Simulation summary

Task: estimate the r2SCAN with HSE06 band edges result for La_{Sr} in Sr₂GeO₄ (Fddd, #70) (in the growth limit that most favours this defect).
Answer: defect formation energy at mid-gap -0.48 eV

Q: What does r2SCAN with HSE06 band edges give for Ti_{Cu} in TiCu₂Te₃ (C2/m, #12) (4i site at (0.05, 0, 0.15), under the growth conditions most favorable for the defect) (remark: further charges may be stable)?
A: The defect formation energy at mid-gap is 0.94 eV.

Task: estimate the r2SCAN+rVV10 with HSE06 band edges result for N on Te's site in K2Te3 (Pnma) (site 4c at 0.02 0.25 0.7, in the growth that favours it most).
Answer: defect formation energy at mid-gap 4.08 eV

Q: What does r2SCAN+rVV10 with HSE06 band edges give for Va_{Te} in chalcopyrite AlCuTe₂ (in the growth limit that most favours this defect) (remark: further charges may be stable)?
A: The defect formation energy at mid-gap is 2.60 eV.

Q: What does r2SCAN+rVV10 with HSE06 band edges give for Te on I's site in Na2PbI4 (Cmmm) (site 4g at 0.24 0 0, in the growth that favours it most)?
A: The defect formation energy at mid-gap is 0.87 eV.

Task: estimate the r2SCAN with HSE06 band edges result for C_{O} in beta-TeO₃ (at the chemical potentials of the host's decomposition phases) (remark: further charges may be stable).
Answer: defect formation energy at mid-gap 4.68 eV

Q: What does r2SCAN+rVV10 with HSE06 band edges give for C on Bi's site in BaMgBiF (P4/nmm) (in the growth that favours it most)?
A: The defect formation energy at mid-gap is 2.18 eV.

Q: What does r2SCAN with HSE06 band edges give for Liᵢ in LiSbF₆ (R3̄, #148) (in the growth limit that most favours this defect) (remark: further charges may be stable)?
A: The defect formation energy at mid-gap is -0.86 eV.

Task: estimate the r2SCAN with HSE06 band edges result for Sn_{Bi} in Bi₂Sr₂O₇ (Imma, #74) (4d site at (0.25, 0.25, 0.75), in equilibrium with the decomposition phases).
Answer: defect formation energy at mid-gap 1.43 eV

Q: What does r2SCAN+rVV10 with HSE06 band edges give for O_{P} in InRbCs₂P₂ (Ibam, #72) (in the growth limit that most favours this defect) (remark: further charges may be stable)?
A: The defect formation energy at mid-gap is 1.56 eV.

Task: estimate the r2SCAN+rVV10 with HSE06 band edges result for Te_{Se} in ordered MgTe₀.₅Se₀.₅ (P3m1, #156) (in the growth limit that most favours this defect) (remark: Its formation energy is below zero at every Fermi level, so either the crystal takes up this defect in bulk, or a competing phase that would limit it isn't listed).
Answer: defect formation energy at mid-gap -0.14 eV

Task: estimate the r2SCAN with HSE06 band edges result for Pm_{Sr} in Ruddlesden–Popper Ti₂Sr₃O₇ (I4/mmm, #139) (at (0, 0, 0.18), Wyckoff 4e, for the growth condition that minimizes the defect's E_f) (remark: Its formation energy is below zero at every Fermi level, so either the crystal takes up this defect in bulk, or a competing phase that would limit it isn't listed).
Answer: defect formation energy at mid-gap -2.09 eV

Q: What does r2SCAN with HSE06 band edges give for Cd_{Se} in Be₂CdSe₃ (Fdd2, #43) (16b site (0.03, 0.42, 0.62), under growth conditions most favorable to the defect)?
A: The defect formation energy at mid-gap is 2.92 eV.

Task: estimate the r2SCAN with HSE06 band edges result for F_{Se} in GaZn₂AgSe₄ (I4̄2m, #121) (in the growth limit that most favours this defect).
Answer: defect formation energy at mid-gap 1.44 eV

Task: estimate the r2SCAN with HSE06 band edges result for Mg_{Cu} in ordered CuGaTe₀.₅S₁.₅ (C2, #5) (in the growth limit that most favours this defect) (remark: further charges may be stable).
Answer: defect formation energy at mid-gap 0.66 eV

Q: What does r2SCAN with HSE06 band edges give for Hᵢ in ZnGeAsP (Cc, #9) (in the growth limit that most favours this defect)?
A: The defect formation energy at mid-gap is 1.87 eV.

Q: What does r2SCAN+rVV10 with HSE06 band edges give for Al_{Mg} in ordered KMgAs₀.₅P₀.₅ (P4mm, #99) (in the growth limit that most favours this defect)?
A: The defect formation energy at mid-gap is 0.03 eV.

Q: What does r2SCAN with HSE06 band edges give for F_{Se} in Be₃ZnSe₄ (P4̄3m, #215) (in the growth limit that most favours this defect)?
A: The defect formation energy at mid-gap is 2.25 eV.

Task: estimate the r2SCAN with HSE06 band edges result for Nᵢ in Ca₄GeN₄ (P2₁/c, #14) (in the growth limit that most favours this defect).
Answer: defect formation energy at mid-gap 1.67 eV

Task: estimate the r2SCAN with HSE06 band edges result for N_{Se} in CuYOSe (P4/nmm, #129) (in the growth limit that most favours this defect).
Answer: defect formation energy at mid-gap 3.18 eV

Task: estimate the r2SCAN with HSE06 band edges result for Al_{Zn} in ordered Mg₀.₇₅Zn₀.₂₅S (P4̄3m, #215) (in the growth limit that most favours this defect).
Answer: defect formation energy at mid-gap -0.57 eV

Task: estimate the r2SCAN with HSE06 band edges result for interstitial S in Mg2GeS4 (Pnma) (in the growth that favours it most).
Answer: defect formation energy at mid-gap 1.48 eV

Q: What does r2SCAN+rVV10 with HSE06 band edges give for N_{S} in TiBa₃S₅ (I4/mcm, #140) (16l Wyckoff site, x = 0.15, y = 0.65, z = 0.35, chemical potential limit most favouring the defect)?
A: The defect formation energy at mid-gap is 2.19 eV.

Q: What does r2SCAN+rVV10 with HSE06 band edges give for C_{As} in Ge₂SiAs₃ (C2/m, #12) (4i site at (0.04, 0, 0.33), under the growth conditions most favorable for the defect)?
A: The defect formation energy at mid-gap is 2.39 eV.